First-principles data

Compound, Symmetry, Theory, Result
HfTiVTe6, "P3m1, trigonal", rev-vdW-DF2, unit cell volume (Z = 1) 243.0 Å³; volume per atom 27.00 Å³
TaBeB, "P-62m, hexagonal", PBE, unit cell volume (9 atoms) 93.06 Å³
FrRbK2Cl4, "P2/m, monoclinic", PBEsol, unit cell volume 278.3 Å³; number of atoms in the cell 8
Ba2Al3GaO8, "P3, trigonal", MACE-MPA-0+D3(BJ) (machine-learned potential), unit cell volume 216.3 Å³; number of formula units Z 1
Li2RhGa, "F-43m, cubic", PBE, unit cell volume 215.4 Å³; number of atoms in the cell 16
Sr3WCr2MnCu2, P-3m1, r2SCAN, unit cell volume (Z = 6) 1433 Å³
ordered FeNi2Mg0.5Hg0.5N, "I4/mmm, tetragonal", r2SCAN, unit cell volume (20 atoms) 228.7 Å³; volume per atom 11.43 Å³
LaNbS4, "P21/c, monoclinic", r2SCAN+rVV10, unit cell volume (Z = 4) 566.6 Å³
Ca(OH)2, Pna21, r2SCAN+D3, unit cell volume 206.6 Å³; number of atoms in the cell 20
Cs2GdAlO4, "I-4, tetragonal", r2SCAN, unit cell volume 327.5 Å³; number of atoms in the cell 16
Li3Sc4Cu4BeGa3, "R3m, rhombohedral", r2SCAN, unit cell volume (hexagonal axes) 678.1 Å³; number of formula units Z 3
Ba2LaTaO6, "C2/m, monoclinic", MACE-MPA-0 (machine-learned potential), unit cell volume (Z = 2) 332.2 Å³
CuAu-ordered In0.5Ga0.5Sb, "P-4m2, tetragonal", PET-MAD-S 1.6 (machine-learned potential), unit cell volume (4 atoms) 127.7 Å³
YPtAu2, I4/mmm, r2SCAN, unit cell volume (Z = 2) 150.1 Å³
Hg2Ge, Fm-3m, LDA, unit cell volume (Z = 4) 275.5 Å³
Cu2GaAlO4, P-3m1, MACE-MPA-0 (machine-learned potential), unit cell volume 86.90 Å³; number of formula units Z 1; volume per atom 10.86 Å³
SiSn, "P-3m1, trigonal", PET-OMat-S (machine-learned potential), unit cell volume 110.2 Å³; number of formula units Z 2; volume per atom 27.56 Å³
ordered ZnSn0.5Ge0.5N2, "Pc, monoclinic", PET-OMAD-S+D3(BJ) (machine-learned potential), unit cell volume (16 atoms) 193.5 Å³
La2MnPd3As4, "P-4m2, tetragonal", r2SCAN, unit cell volume 198.7 Å³; number of atoms in the cell 10; volume per atom 19.87 Å³
CuAuTe, Cmcm, PBEsol, unit cell volume 260.3 Å³; number of atoms in the cell 12
C5H9NO3S, P1, HSE06+D3(BJ), unit cell volume 177.1 Å³; number of formula units Z 1
Cu2MoSe4, "C2, monoclinic", r2SCAN+rVV10, unit cell volume (Z = 2) 319.2 Å³
AgAlSiTe2Se2, "P1, triclinic", r2SCAN, unit cell volume (Z = 3) 597.9 Å³
Mg3AsSb, "Pmm2, orthorhombic", PET-MAD-S 1.6 (machine-learned potential), unit cell volume 131.6 Å³; number of atoms in the cell 5
In3GaAl2P6, "Cm, monoclinic", PET-OMAD-S (machine-learned potential), unit cell volume (Z = 2) 545.3 Å³
Sr3Ce2UN6, C2/m, r2SCAN, unit cell volume (24 atoms) 409.0 Å³; volume per atom 17.04 Å³
ScPb2NbO6, "Pmm2, orthorhombic", PBE, unit cell volume (Z = 1) 145.2 Å³
LaAu3Ge2, "C2/m, monoclinic", r2SCAN, unit cell volume 748.4 Å³; number of formula units Z 6
MoCr4Al, "F-43m, cubic", r2SCAN, unit cell volume 303.8 Å³; number of atoms in the cell 24
SbH4I, "P4/nmm, tetragonal", vdW-DF3-opt1, unit cell volume (Z = 2) 200.2 Å³
BaSn5, "P6/mmm, hexagonal", PBEsol, unit cell volume 173.7 Å³; number of formula units Z 1; volume per atom 28.95 Å³
BaO2, "C2/m, monoclinic", SCAN, unit cell volume (Z = 2) 99.03 Å³; volume per atom 16.50 Å³